## WMoIrAg (Pmma)
DFT-PBEsol results
E_f: 0.1 eV/atom

## hexagonal NbN (10-10) grown on ZnCr2O4 (110), fit 3
r²SCAN+rVV10 results
remark: this method failed a lab check: work of separation
work of separation per unit area: 1.20 J/m2